First-principles data

1. Cd<sub>2</sub>OTe in I-42d, tetragonal: DFT-HSE06 theoretical E<sub>gap</sub> 0.48 eV
2. Hf<sub>3</sub>CoPt<sub>2</sub>Ge<sub>3</sub> in Amm2, orthorhombic: DFT-PBEsol heat of formation -0.85 eV atom⁻¹